Calculated properties

YbCdO2H2Br2 (space group P3m1)
functional: r²SCAN+rVV10
absorption cross section per unit volume of a small sphere in water from 400 to 700 nm: 4.8 μm²/μm³
absorption cross section per unit volume of a small sphere in water from 700 to 1350 nm: 2.8 μm²/μm³

MoNb8 (space group I4/mmm)
functional: DFT (r2SCAN)
absorption cross section per unit volume of a small sphere in water from 400 to 700 nm: 12 μm²/μm³
absorption cross section per unit volume of a small sphere in water from 700 to 1350 nm: 4.5 μm²/μm³

Al2Ga2Nd (space group I4/mmm)
functional: DFT (r2SCAN)
absorption cross section per unit volume of a small sphere in water from 400 to 700 nm: 12 μm²/μm³
absorption cross section per unit volume of a small sphere in water from 700 to 1350 nm: 4.0 μm²/μm³

AuCu2Pt8 (space group C2/m)
functional: DFT (r2SCAN)
absorption cross section per unit volume of a small sphere in water from 400 to 700 nm: 13 μm²/μm³
absorption cross section per unit volume of a small sphere in water from 700 to 1350 nm: 2.3 μm²/μm³

PbIn2AgBa (space group I4mm)
functional: DFT (r2SCAN)
absorption cross section per unit volume of a small sphere in water from 400 to 700 nm: 14 μm²/μm³
absorption cross section per unit volume of a small sphere in water from 700 to 1350 nm: 4.4 μm²/μm³

Sn2Ga (space group R-3m)
functional: DFT (r2SCAN)
absorption cross section per unit volume of a small sphere in water from 400 to 700 nm: 3.8 μm²/μm³
absorption cross section per unit volume of a small sphere in water from 700 to 1350 nm: 2.3 μm²/μm³

Cr8WTa3 (space group P3m1)
functional: DFT (r2SCAN)
absorption cross section per unit volume of a small sphere in water from 400 to 700 nm: 7.5 μm²/μm³
absorption cross section per unit volume of a small sphere in water from 700 to 1350 nm: 3.3 μm²/μm³

SrRh4As3 (space group P4/mmm)
functional: DFT (r2SCAN)
absorption cross section per unit volume of a small sphere in water from 400 to 700 nm: 19 μm²/μm³
absorption cross section per unit volume of a small sphere in water from 700 to 1350 nm: 4.8 μm²/μm³

NbW5 (space group Cmmm)
functional: DFT (r2SCAN)
absorption cross section per unit volume of a small sphere in water from 400 to 700 nm: 11 μm²/μm³
absorption cross section per unit volume of a small sphere in water from 700 to 1350 nm: 4.3 μm²/μm³

Au2Ir4B3 (space group Amm2)
functional: DFT (r2SCAN)
absorption cross section per unit volume of a small sphere in water from 400 to 700 nm: 14 μm²/μm³
absorption cross section per unit volume of a small sphere in water from 700 to 1350 nm: 6.0 μm²/μm³

Rh4Zr3P4 (space group Immm)
functional: DFT (r2SCAN)
absorption cross section per unit volume of a small sphere in water from 400 to 700 nm: 11 μm²/μm³
absorption cross section per unit volume of a small sphere in water from 700 to 1350 nm: 4.7 μm²/μm³

Co2HfSc2 (space group C2/c)
functional: DFT (r2SCAN)
absorption cross section per unit volume of a small sphere in water from 400 to 700 nm: 14 μm²/μm³
absorption cross section per unit volume of a small sphere in water from 700 to 1350 nm: 4.3 μm²/μm³

In2VTi3 (space group P-3m1)
functional: DFT (r2SCAN)
absorption cross section per unit volume of a small sphere in water from 400 to 700 nm: 13 μm²/μm³
absorption cross section per unit volume of a small sphere in water from 700 to 1350 nm: 4.4 μm²/μm³

NbMoSi (space group P-62m)
functional: DFT (r2SCAN)
absorption cross section per unit volume of a small sphere in water from 400 to 700 nm: 8.2 μm²/μm³
absorption cross section per unit volume of a small sphere in water from 700 to 1350 nm: 3.0 μm²/μm³

Cu6Sr2P5 (space group I4/mmm)
functional: DFT (r2SCAN)
absorption cross section per unit volume of a small sphere in water from 400 to 700 nm: 11 μm²/μm³
absorption cross section per unit volume of a small sphere in water from 700 to 1350 nm: 7.4 μm²/μm³

RuCaP (space group P4/nmm)
functional: DFT (r2SCAN)
absorption cross section per unit volume of a small sphere in water from 400 to 700 nm: 18 μm²/μm³
absorption cross section per unit volume of a small sphere in water from 700 to 1350 nm: 6.7 μm²/μm³

AuFeY2 (space group P4/mmm)
functional: DFT (r2SCAN)
absorption cross section per unit volume of a small sphere in water from 400 to 700 nm: 23 μm²/μm³
absorption cross section per unit volume of a small sphere in water from 700 to 1350 nm: 6.4 μm²/μm³

In3Mg2Sr (space group Cmcm)
functional: DFT (r2SCAN)
absorption cross section per unit volume of a small sphere in water from 400 to 700 nm: 13 μm²/μm³
absorption cross section per unit volume of a small sphere in water from 700 to 1350 nm: 3.3 μm²/μm³

Ru2BaSi2 (space group Fddd)
functional: DFT (r2SCAN)
absorption cross section per unit volume of a small sphere in water from 400 to 700 nm: 16 μm²/μm³
absorption cross section per unit volume of a small sphere in water from 700 to 1350 nm: 6.7 μm²/μm³

SnNiCeH (space group Pnma)
functional: DFT (r2SCAN)
absorption cross section per unit volume of a small sphere in water from 400 to 700 nm: 15 μm²/μm³
absorption cross section per unit volume of a small sphere in water from 700 to 1350 nm: 4.8 μm²/μm³

Ba4GeSI2 (space group P2/m)
functional: r²SCAN+rVV10
absorption cross section per unit volume of a small sphere in water from 400 to 700 nm: 11 μm²/μm³
absorption cross section per unit volume of a small sphere in water from 700 to 1350 nm: 5.1 μm²/μm³

Ga4Ni6Ba (space group P-6m2)
functional: DFT (r2SCAN)
absorption cross section per unit volume of a small sphere in water from 400 to 700 nm: 19 μm²/μm³
absorption cross section per unit volume of a small sphere in water from 700 to 1350 nm: 5.0 μm²/μm³

BiSn2Sr2 (space group Cmmm)
functional: r²SCAN+rVV10
absorption cross section per unit volume of a small sphere in water from 400 to 700 nm: 11 μm²/μm³
absorption cross section per unit volume of a small sphere in water from 700 to 1350 nm: 8.1 μm²/μm³

Ba2Ag2Zn15 (space group R-3m)
functional: DFT (r2SCAN)
absorption cross section per unit volume of a small sphere in water from 400 to 700 nm: 12 μm²/μm³
absorption cross section per unit volume of a small sphere in water from 700 to 1350 nm: 3.2 μm²/μm³

Co4N (space group Pm-3m)
functional: DFT (r2SCAN)
absorption cross section per unit volume of a small sphere in water from 400 to 700 nm: 17 μm²/μm³
absorption cross section per unit volume of a small sphere in water from 700 to 1350 nm: 5.4 μm²/μm³

RuCo3Sc2 (space group R-3m)
functional: DFT (r2SCAN)
absorption cross section per unit volume of a small sphere in water from 400 to 700 nm: 13 μm²/μm³
absorption cross section per unit volume of a small sphere in water from 700 to 1350 nm: 3.7 μm²/μm³

Zn5Zr4Sc (space group P4/mmm)
functional: DFT (r2SCAN)
absorption cross section per unit volume of a small sphere in water from 400 to 700 nm: 13 μm²/μm³
absorption cross section per unit volume of a small sphere in water from 700 to 1350 nm: 4.7 μm²/μm³

Ni7SbAs2 (space group I4/mmm)
functional: DFT (r2SCAN)
absorption cross section per unit volume of a small sphere in water from 400 to 700 nm: 22 μm²/μm³
absorption cross section per unit volume of a small sphere in water from 700 to 1350 nm: 6.0 μm²/μm³

Zn2Rh3Zr3 (space group P6_3/mcm)
functional: DFT (r2SCAN)
absorption cross section per unit volume of a small sphere in water from 400 to 700 nm: 15 μm²/μm³
absorption cross section per unit volume of a small sphere in water from 700 to 1350 nm: 4.7 μm²/μm³

ZnRuHf2 (space group P4/mmm)
functional: DFT (r2SCAN)
absorption cross section per unit volume of a small sphere in water from 400 to 700 nm: 12 μm²/μm³
absorption cross section per unit volume of a small sphere in water from 700 to 1350 nm: 3.5 μm²/μm³

UFeGa (space group P-62m)
functional: DFT (r2SCAN)
absorption cross section per unit volume of a small sphere in water from 400 to 700 nm: 14 μm²/μm³
absorption cross section per unit volume of a small sphere in water from 700 to 1350 nm: 4.1 μm²/μm³

Au2Sc8C3N3 (space group P-3m1)
functional: DFT (r2SCAN)
absorption cross section per unit volume of a small sphere in water from 400 to 700 nm: 26 μm²/μm³
absorption cross section per unit volume of a small sphere in water from 700 to 1350 nm: 8.1 μm²/μm³